Simulation summary

| Formula | Space group | System | Method | Remark | Result |
|---|---|---|---|---|---|
| crystalline Mo3TaN4/ZrO2 interface | - | - | r2SCAN | a learned potential made the glass | work function of the separated electrode 3.662 eV; unrelaxed work of adhesion 2.378 J/m² |
| KNdPdO3 | C2/m | - | r²SCAN + spin-orbit coupling | The undoped crystal's own electrons and holes change the coefficient by 10 μV/K or more up to 10¹⁸ per cm³ at 600 K and up to 10²⁰ at 900 K, and the second set's often at heavier doping and lower temperature too. Those values, of which some even have their sign reversed, hang on the gap, and on giving electrons and holes the same relaxation time. r2SCAN usually makes a gap too narrow. In the DFT code and without spin-orbit coupling, HSE06 gives these bands a gap of 2.35 eV | thermopower S (undoped, best-conducting direction, 600 K) -555 μV K⁻¹; thermopower S (undoped, best-conducting direction, 900 K) -396 μV K⁻¹; Seebeck coefficient S of the undoped material at 600 K along the axis of second-highest conductivity -617 μV K⁻¹; Seebeck coefficient S of the undoped material at 900 K along the axis of second-highest conductivity -409 μV K⁻¹; undoped Seebeck coefficient along the third-best conducting direction at 600 K 122 μV K⁻¹; undoped Seebeck coefficient along the third-best conducting direction at 900 K 74 μV K⁻¹ |
| FeIr6Ga | P4/mmm | - | r2SCAN | - | (ρλ)_max (worst transport axis) 9.71 ×10⁻¹⁶ Ω m²; degree of transport spin polarisation 6 % |
| ordered CdTe0.25Se0.75 | Pmm2 | Se self-interstitial (Se_i) | r²SCAN+rVV10 with HSE06 band edges | further charges may be stable | E_ZPL (electron capture, initial charge +2) 0.95 eV; reorganisation energy λ for electron capture by a centre of charge +2 0.63 eV; average phonon energy ⟨ħω⟩ for electron trapping at a defect of charge +2 12 meV; lower bound on the Huang–Rhys factor S for electron capture in charge state +2 52.2; classical ΔEb for nonradiative electron capture at charge +2 0.04 eV |
| SnV3O9 | Cc | - | r²SCAN+U | - | G 26 GPa; Young's modulus 63 GPa |
| YRh5Si2 | Immm | - | r2SCAN | - | minimum rhodium–silicon bond distance d_min 2.29 Å; minimum yttrium–rhodium bond distance d_min 3.10 Å |
| Zr2PSe2 | R-3m | - | r²SCAN+rVV10 | - | interband contribution to ε2 at 3 eV 10; interband contribution to ε2 at 5 eV 9.6 |
| CuGa5Te8 | P-42m | - | r²SCAN+rVV10 shifted to the HSE06 gap | - | calculated optical absorption onset relative to Eg 0.21 eV; lowest photon energy with direct absorption coefficient α_dir ≥ 10 μm⁻¹ 1.99 eV; direct contribution to the absorption coefficient at 589 nm 10 per μm; photovoltaic efficiency limit of a 0.5 μm film from direct optical transitions 25.6 % |
| GeN | Cmc21 | - | r2SCAN | - | mass density 4.84 g/cm3; cohesive energy 4.38 eV/atom |
| Sr2Pd3Ge2 | C2/m | - | r2SCAN | - | elastic stiffness constant C44 26.1 GPa; elastic stiffness constant C55 26.6 GPa; elastic stiffness constant C66 15.8 GPa; elastic stiffness constant C15 -10.8 GPa; elastic stiffness constant C25 -6.3 GPa; elastic stiffness constant C35 15.6 GPa |
| Y2IrIn | P4/mmm | - | r2SCAN | - | volume per atom 23.5 Å3/atom |
| Sr2AlSbO6 | Fm-3m | - | a fit to the RPA's screening (on r²SCAN's bands) | - | reciprocal screening length 1.49 Å⁻¹ |